crystal & symmetry & system & theory & remark & result \\
\hline
hexagonal YbAgGe & P-62m & - & B3LYP & - & net magnetization 0.00 μB per atom \\
orthorhombic Y$_{2}$ZnS$_{4}$ & Pnma & S$_\text{i}$ defect & HSE & further charges may be stable & (2+/4+) thermodynamic transition level above the valence band edge 0.26 eV; (2+/4+) thermodynamic transition level below the conduction band edge 3.12 eV; (0/2+) thermodynamic transition level above the valence band edge 0.51 eV; (0/2+) thermodynamic transition level below the conduction band edge 2.87 eV; (2-/0) thermodynamic transition level above the valence band edge 2.28 eV; (2-/0) thermodynamic transition level below the conduction band edge 1.11 eV \\
monoclinic Sc$_{6}$As$_{3}$P$_{2}$Se & C2/m & - & r²SCAN & - & stiffness matrix element C$_{44}$ 86.9 GPa; stiffness matrix element C$_{55}$ 59.7 GPa; stiffness matrix element C$_{66}$ 56.7 GPa; stiffness matrix element C$_{15}$ 14.0 GPa; stiffness matrix element C$_{25}$ -7.7 GPa; stiffness matrix element C$_{35}$ -6.1 GPa \\
MnFe3Sb2(PO4)6 & P1 & - & r²SCAN+U & - & electron effective mass m* 5.20 m0 \\